Simulation summary

[r2SCAN+rVV10] Na2Ba3(CN2)4 in P2_1/c: density = 3.97 g/cm^3, energy relative to the most stable decomposition products = -20 meV per atom, cohesion energy = 5.50 eV/atom